1. ordered MnAs0.5P0.5 (P-6m2, No. 187): DFT (r2SCAN) per-atom electron population of the occupied P(3p) states 4.0, occupied P 3p band center relative to the Fermi level -3.96 eV
2. Rb3NaCe3S8 (R-3m, No. 166): r2SCAN+rVV10 per-atom electron population of the occupied Rb(4p) states 6.0, normalized first moment of the occupied Rb 4p projected density of states about the VBM -10.26 eV, per-atom electron population of the occupied Ce(5d) states 2.1, per-atom electron population of the occupied Ce(4f) states 1.0, normalized first moment of the occupied Ce 4f projected density of states about the VBM -0.76 eV, per-atom electron population of the occupied S(3p) states 4.7
3. Sr5Sn2P6 (Pbam, No. 55): r2SCAN+rVV10 per-atom electron population of the occupied Sn(5s) states 1.3, normalized first moment of the occupied Sn 5s projected density of states about the VBM -8.34 eV, per-atom electron population of the occupied Sn(5p) states 2.4, per-atom electron population of the occupied P(3p) states 4.4, normalized first moment of the occupied P 3p projected density of states about the VBM -1.86 eV
4. Ca12Bi4PN3 (Im-3m, No. 229): r2SCAN+rVV10 per-atom electron population of the occupied Bi(6s) states 1.8, normalized first moment of the occupied Bi 6s projected density of states about the VBM -10.50 eV, per-atom electron population of the occupied Bi(6p) states 4.9, normalized first moment of the occupied Bi 6p projected density of states about the VBM -2.01 eV, per-atom electron population of the occupied P(3p) states 5.0, normalized first moment of the occupied P 3p projected density of states about the VBM -1.69 eV
5. Ge(SeO3)2 (P21/c, No. 14): DFT (r2SCAN) per-atom electron population of the occupied O(2p) states 4.9, normalized first moment of the occupied O 2p projected density of states about the VBM -2.51 eV
6. LaAs2P (Pm): DFT (r2SCAN) per-atom electron population of the occupied La(5d) states 2.0, per-atom electron population of the occupied La(4f) states 0.2, occupied La 4f band center relative to the Fermi level -1.33 eV, per-atom electron population of the occupied As(4s) states 1.7, occupied As 4s band center relative to the Fermi level -10.78 eV, per-atom electron population of the occupied As(4p) states 3.3
7. C2H10ClFeN6O3S2 (P-1, No. 2): r2SCAN+rVV10 per-atom electron population of the occupied Cl(3p) states 5.6, normalized first moment of the occupied Cl 3p projected density of states about the VBM -2.11 eV
8. Ni2PtZn4 (I4/mmm, No. 139): DFT (r2SCAN) per-atom electron population of the occupied Ni(3d) states 9.1, occupied Ni 3d band center relative to the Fermi level -1.61 eV, per-atom electron population of the occupied Pt(5d) states 9.3, occupied Pt 5d band center relative to the Fermi level -4.27 eV, per-atom electron population of the occupied Zn(3d) states 10, occupied Zn 3d band center relative to the Fermi level -7.48 eV
9. Zr4Fe7Ge6 (Im-3m): DFT (r2SCAN) per-atom electron population of the occupied Zr(4d) states 3.2, occupied Zr 4d band center relative to the Fermi level -2.45 eV, per-atom electron population of the occupied Fe(3d) states 6.8, occupied Fe 3d band center relative to the Fermi level -2.32 eV, per-atom electron population of the occupied Ge(4s) states 1.4, occupied Ge 4s band center relative to the Fermi level -9.30 eV
10. Gd3Ni2Rh2Si4 (Immm, No. 71): DFT (r2SCAN) per-atom electron population of the occupied Rh(4d) states 8.4, occupied Rh 4d band center relative to the Fermi level -3.30 eV, per-atom electron population of the occupied Si(3p) states 2.9, occupied Si 3p band center relative to the Fermi level -3.18 eV
11. Fe2PtGe (P4/mmm): DFT (r2SCAN) per-atom electron population of the occupied Fe(3d) states 6.7, occupied Fe 3d band center relative to the Fermi level -3.06 eV, per-atom electron population of the occupied Pt(5d) states 9.0, occupied Pt 5d band center relative to the Fermi level -4.26 eV, per-atom electron population of the occupied Ge(4s) states 1.5, occupied Ge 4s band center relative to the Fermi level -9.76 eV
12. KSmHP3O10 (P-1, No. 2): DFT (r2SCAN) per-atom electron population of the occupied K(3p) states 6.0, normalized first moment of the occupied K 3p projected density of states about the VBM -10.81 eV, per-atom electron population of the occupied Sm(5d) states 1.1, normalized first moment of the occupied Sm 5d projected density of states about the VBM -3.33 eV, per-atom electron population of the occupied H(1s) states 0.4, normalized first moment of the occupied H 1s projected density of states about the VBM -7.16 eV
13. C24H16N2 (P-1): r2SCAN+rVV10 per-atom electron population of the occupied C(2p) states 2.8, normalized first moment of the occupied C 2p projected density of states about the VBM -4.96 eV, per-atom electron population of the occupied H(1s) states 0.7, normalized first moment of the occupied H 1s projected density of states about the VBM -5.98 eV, per-atom electron population of the occupied N(2p) states 3.5, normalized first moment of the occupied N 2p projected density of states about the VBM -3.76 eV
14. Ti6AlGe3 (Cmcm, No. 63): DFT (r2SCAN) per-atom electron population of the occupied Ge(4p) states 3.1, occupied Ge 4p band center relative to the Fermi level -3.28 eV
15. Cs2TlLaO4 (I-4, No. 82): r2SCAN+rVV10 per-atom electron population of the occupied Cs(5p) states 5.9, normalized first moment of the occupied Cs 5p projected density of states about the VBM -7.33 eV, per-atom electron population of the occupied Tl(6s) states 0.9, normalized first moment of the occupied Tl 6s projected density of states about the VBM -4.68 eV, per-atom electron population of the occupied Tl(6p) states 0.9, normalized first moment of the occupied Tl 6p projected density of states about the VBM -2.09 eV
16. La2Rh3IrSi4 (P-4m2, No. 115): DFT (r2SCAN) per-atom electron population of the occupied La(5d) states 2.2, occupied La 5d band center relative to the Fermi level -2.89 eV, per-atom electron population of the occupied La(4f) states 0.2, occupied La 4f band center relative to the Fermi level -2.06 eV, per-atom electron population of the occupied Rh(4d) states 8.4, occupied Rh 4d band center relative to the Fermi level -3.04 eV
17. Rb3BiSe3 (P213, No. 198): r2SCAN+rVV10 per-atom electron population of the occupied Rb(4p) states 6.0, normalized first moment of the occupied Rb 4p projected density of states about the VBM -10.22 eV, per-atom electron population of the occupied Bi(6s) states 1.8, normalized first moment of the occupied Bi 6s projected density of states about the VBM -10.03 eV, per-atom electron population of the occupied Bi(6p) states 2.6, per-atom electron population of the occupied Se(4p) states 5.0
18. Rh2Te3 (R-3c, No. 167): DFT (r2SCAN) per-atom electron population of the occupied Rh(4d) states 8.3, occupied Rh 4d band center relative to the Fermi level -2.95 eV, per-atom electron population of the occupied Te(5s) states 1.8, occupied Te 5s band center relative to the Fermi level -12.02 eV, per-atom electron population of the occupied Te(5p) states 4.1, occupied Te 5p band center relative to the Fermi level -3.80 eV
19. C14H26NiO6 (P-1, No. 2): r2SCAN+rVV10 per-atom electron population of the occupied O(2p) states 4.7, normalized first moment of the occupied O 2p projected density of states about the VBM -4.74 eV
20. Sr2InSbTe5 (Cmc21, No. 36): r2SCAN+rVV10 per-atom electron population of the occupied Te(5s) states 1.8, normalized first moment of the occupied Te 5s projected density of states about the VBM -10.75 eV, per-atom electron population of the occupied Te(5p) states 4.7, normalized first moment of the occupied Te 5p projected density of states about the VBM -2.16 eV
21. Ca2Ag6Ga3 (P-62m): DFT (r2SCAN) per-atom electron population of the occupied Ag(4d) states 9.8, occupied Ag 4d band center relative to the Fermi level -5.12 eV, per-atom electron population of the occupied Ga(4s) states 1.5, occupied Ga 4s band center relative to the Fermi level -6.40 eV, per-atom electron population of the occupied Ga(4p) states 2.8, occupied Ga 4p band center relative to the Fermi level -2.37 eV
22. BaZnGa (Imm2, No. 44): DFT (r2SCAN) per-atom electron population of the occupied Ga(4p) states 3.2, occupied Ga 4p band center relative to the Fermi level -1.79 eV
23. C12H16Cl3N8Rh (P-1, No. 2): r2SCAN+rVV10 per-atom electron population of the occupied H(1s) states 0.6, normalized first moment of the occupied H 1s projected density of states about the VBM -6.95 eV, per-atom electron population of the occupied Cl(3p) states 5.6, normalized first moment of the occupied Cl 3p projected density of states about the VBM -1.55 eV
24. Ba2Ag3BiSb4 (P-4m2, No. 115): r2SCAN+rVV10 per-atom electron population of the occupied Ba(5p) states 6.0, occupied Ba 5p band center relative to the Fermi level -14.39 eV, per-atom electron population of the occupied Ag(4d) states 9.8, occupied Ag 4d band center relative to the Fermi level -5.12 eV, per-atom electron population of the occupied Bi(6s) states 1.9, occupied Bi 6s band center relative to the Fermi level -11.43 eV
25. Ba2LaMoO6 (C2/m, No. 12): r2SCAN+U per-atom electron population of the occupied Mo(4d) states 3.4, normalized first moment of the occupied Mo 4d projected density of states about the VBM -4.64 eV, per-atom electron population of the occupied O(2p) states 4.9, normalized first moment of the occupied O 2p projected density of states about the VBM -3.16 eV
26. C30H24F8N4O8 (P-1): r2SCAN+rVV10 per-atom electron population of the occupied N(2p) states 3.2, normalized first moment of the occupied N 2p projected density of states about the VBM -5.58 eV, per-atom electron population of the occupied F(2p) states 5.2, normalized first moment of the occupied F 2p projected density of states about the VBM -6.40 eV
27. V6IrGa (Amm2, No. 38): DFT (r2SCAN) per-atom electron population of the occupied Ga(4p) states 2.8, occupied Ga 4p band center relative to the Fermi level -3.22 eV
28. Ba2TaAs3 (Cmce, No. 64): r2SCAN+rVV10 per-atom electron population of the occupied Ba(5p) states 6.0, normalized first moment of the occupied Ba 5p projected density of states about the VBM -13.44 eV, per-atom electron population of the occupied Ta(5d) states 3.9, per-atom electron population of the occupied As(4s) states 1.7, normalized first moment of the occupied As 4s projected density of states about the VBM -10.08 eV, per-atom electron population of the occupied As(4p) states 4.3
29. LiFeGe2O6 (C2/c, No. 15): r2SCAN+U per-atom electron population of the occupied O(2p) states 5.1, normalized first moment of the occupied O 2p projected density of states about the VBM -2.65 eV
30. LaMgCu2Si2 (P-3m1): DFT (r2SCAN) per-atom electron population of the occupied Si(3p) states 3.5, occupied Si 3p band center relative to the Fermi level -2.79 eV
31. Cs2AgI5 (Fmmm, No. 69): r2SCAN+rVV10 per-atom electron population of the occupied Cs(5p) states 6.0, normalized first moment of the occupied Cs 5p projected density of states about the VBM -7.90 eV, per-atom electron population of the occupied Ag(4d) states 9.8, normalized first moment of the occupied Ag 4d projected density of states about the VBM -3.19 eV, per-atom electron population of the occupied I(5p) states 5.4, normalized first moment of the occupied I 5p projected density of states about the VBM -1.75 eV
32. C6H18Cl2O6P2Pd (Cc): r2SCAN+rVV10 per-atom electron population of the occupied P(3p) states 1.6, normalized first moment of the occupied P 3p projected density of states about the VBM -5.36 eV, per-atom electron population of the occupied O(2p) states 4.5, normalized first moment of the occupied O 2p projected density of states about the VBM -4.03 eV, per-atom electron population of the occupied Cl(3p) states 5.6, normalized first moment of the occupied Cl 3p projected density of states about the VBM -0.86 eV